Task: estimate the r²SCAN result for La2Pd2In3 [C2/m, monoclinic].
Answer: 5s orbital population per In atom (occupied states) 1.1, occupied In 5s band centre relative to E_F -5.85 eV, 5p orbital population per In atom (occupied states) 2.0 and occupied In 5p band centre relative to E_F -2.58 eV

Q: What does r²SCAN give for Nb3Cl7 [Cmce, orthorhombic]?
A: The 4d orbital population per Nb atom (occupied states) is 3.8, the normalized first moment of the occupied Nb 4d projected density of states about the VBM is -3.21 eV, the 3p orbital population per Cl atom (occupied states) is 5.3 and the normalized first moment of the occupied Cl 3p projected density of states about the VBM is -4.56 eV.